Tl3AcPu2Se6 (thallium actinium plutonium selenide) (No. 12); r²SCAN+rVV10; Tl 6s orbital occupancy per atom 1.9; centre of gravity of the occupied Tl 6s states with respect to the top of the valence band -4.67 eV; Tl 6p orbital occupancy per atom 0.9; Ac 6d orbital occupancy per atom 1.8; Ac 5f orbital occupancy per atom 0.4; centre of gravity of the occupied Ac 5f states with respect to the top of the valence band -2.29 eV
AgAlSe2 (P-4m2), +1.5% biaxial strain in the (001) plane; GGA-PBEsol; wavenumber of the lowest-lying optical phonon at the Brillouin zone centre (negative if imaginary) 45.92 1/cm; lattice thermal conductivity in the c direction at 300 K 1.320 W/(m·K)